## WGe2 (Pnma)
DFT-r2SCAN results
W RMS displacement per axis at 298 K: 0.048 Å
Ge RMS displacement per axis at 298 K: 0.060 Å

## ScFeAl (Amm2)
DFT-r2SCAN results
density of states at the Fermi level: 0.40 per eV per atom

## rhombohedral HoMo₆S₈ (R3̄)
DFT-r2SCAN results
Re(ε) at 633 nm: 22
imaginary dielectric function ε_2(633 nm): 13

## MnSbSe2Cl (C2/m)
r2SCAN+rVV10 results
mean Bader charge on manganese atoms: 1.27 e
mean Bader charge on antimony atoms: 1.08 e
mean Bader charge on selenium atoms: -0.80 e
mean Bader charge on chlorine atoms: -0.74 e

## orthorhombic Ca₅P₉ (Fdd2)
DFT-HSE06 results
computed electronic band gap: 0.0 eV

## tetragonal Rb₃Mn₂F₇ (I4/mmm)
r2SCAN + SOC results
magnetic anisotropy constant K: 0.033 MJ/m³

## Ca4Pu3RuN8 (R-3m)
DFT-r2SCAN results
local magnetic moment on Pu: 3.48 Bohr magnetons
local magnetic moment on Ru: -0.56 Bohr magnetons

## tetragonal PdSiTe₂ (I4̄2d)
HSE06+D3 results
E_form: -0.1 eV atom⁻¹